Calculated properties

We ran r²SCAN on TbPt2Sn (P63/mmc) and found that its interband ε2 (0.5 eV) is 36, its interband ε2 (0.75 eV) is 23, its interband ε2 (1 eV) is 38, its interband ε2 (1.25 eV) is 25, its interband ε2 (1.5 eV) is 15 and its interband ε2 (2 eV) is 10.
When TiAgLaO4 (P4/nmm) (pressurized to 9 GPa) is calculated with HSE06, the calculated band gap is 3.34 eV.
When strontium disulfide (C2/c) is calculated with HSE06, the lattice constant a is 9.052 Å, the lattice constant b is 4.561 Å, the lattice constant c is 8.492 Å, the density is 3.270 g/cm³, the mean distance to the nearest neighbour is 2.411 Å and the β of the conventional cell is 118.5 °.
We ran r²SCAN on Mg5AgIn6 (Immm) (remark: metallic, and in good metals electrons carry most of the heat) and found that its bulk over shear modulus is 3.08, its longitudinal sound speed is 3.57 km/s, its transverse sound speed is 1.70 km/s, its mean sound speed is 1.91 km/s, its Debye temperature is 202 K and its minimum lattice thermal conductivity is 0.49 W/(m K).
When ZnAg2CaF8 (P-1) is calculated with r²SCAN, the mean Bader charge (Ag) is 1.28 e, the mean Bader charge (Ca) is 1.70 e, the mean Bader charge (Zn) is 1.55 e and the mean Bader charge (F) is -0.72 e.
We ran r²SCAN on RhCa3NaO6 (R-3c) and found that its formation energy is -2.31 eV per atom.
When GaCu2TeS2 (Cc) is calculated with r²SCAN, the states at the Fermi level per eV per atom of its element (Cu 3d) is 0.60, the states at the Fermi level per eV per atom of its element (Ga 4s) is 0.010, the states at the Fermi level per eV per atom of its element (Ga 4p) is 0.048, the states at the Fermi level per eV per atom of its element (Te 5s) is 0.013, the states at the Fermi level per eV per atom of its element (Te 5p) is 0.65 and the states at the Fermi level per eV per atom of its element (S 3p) is 0.53.
When rock-salt ScSb (Fm-3m) is calculated with SevenNet-0 (machine-learned potential), the longitudinal speed of sound in a polycrystal is 3.631 km/s, the transverse speed of sound in a polycrystal is 1.562 km/s and the elastic Debye temperature is 177.7 K.